Crystal & Space group & Functional & μ_0M_s [T] & Spin polarization at E$_{F}$ [%] \\
\hline
TiCo$_{2}$ & P6$_{3}$/mmc, #194 & DFT-r2SCAN & 0.60 & -31 \\
Sc3BBi & Cmmm & DFT-r2SCAN & 0.065 & -11 \\